Calculated properties

- Sr2KSbCl8 in P2/m: r2SCAN+rVV10 cell volume (Z = 1) 373.9 Å³, volume per atom 31.16 Å³
- Si12O23 in P2: r²SCAN cell volume 893.2 Å³, number of formula units Z 2
- ZnCo4V3 in R-3m: r²SCAN cell volume (hexagonal axes, 24 atoms) 282.4 Å³
- VCo3 in P63/mmc: MEAM (force field) cell volume 268.5 Å³, number of atoms in the cell 24, volume per atom 11.19 Å³
- CuAlSeTe in Cc: r²SCAN cell volume 390.0 Å³, number of formula units Z 4
- VCaCs2Br6 in R-3m: r2SCAN+U+rVV10 cell volume (hexagonal axes, 60 atoms) 2003 Å³
- spinel CdYb2S4: PBEsol cell volume (Z = 8) 1334 Å³
- PtMoTi3 in Cmcm: EAM (force field) cell volume (Z = 4) 335.7 Å³
- Pd2CuBiO6 in Cmmm: r2SCAN+rVV10 cell volume 239.6 Å³, number of atoms in the cell 20
- K2BeC2O6 in C2/c: r2SCAN+rVV10 cell volume (Z = 4) 600.2 Å³
- Mo3Nb6ZrHf2 in Cmmm: MACE-MPA-0 (machine-learned potential) cell volume 441.8 Å³, number of formula units Z 2, volume per atom 18.41 Å³
- NiAs-type vanadium(II) sulfide: PET-OMat-S (machine-learned potential) cell volume 53.38 Å³, number of formula units Z 2, volume per atom 13.35 Å³
- AlNiRuMo in F-43m: HSE06 (remark: doubtful) cell volume (16 atoms) 218.0 Å³, volume per atom 13.63 Å³
- HfAlC in P63/mmc: r²SCAN cell volume 425.4 Å³, number of atoms in the cell 30
- CdMg3KP3 in Pmm2: HSE06 cell volume 192.5 Å³, number of formula units Z 1
- MgFe2Pd9 in P4/mmm: r²SCAN cell volume (12 atoms) 175.7 Å³
- PbHgSe2 in P3m1: revTPSS cell volume (Z = 1) 119.6 Å³
- Sn2CGe in P3m1: rev-vdW-DF2 cell volume 185.1 Å³, number of formula units Z 2
- MnCd3S2Se2 in C2/m: vdW-DF2 cell volume (Z = 2) 375.3 Å³
- AgMg2Ge in Fm-3m: r²SCAN cell volume (Z = 4) 294.9 Å³
- Pt4Er3 in R-3: r²SCAN cell volume (hexagonal axes, 42 atoms) 829.1 Å³
- AlCoSc2 in P4/mmm: LDA cell volume 64.69 Å³, number of formula units Z 1
- Cd2PbSeTe2 in Cm: r²SCAN cell volume (Z = 2) 436.5 Å³
- defect chalcopyrite ZnGa2Te4 in I-4: PBEsol cell volume (Z = 2) 414.1 Å³, volume per atom 29.58 Å³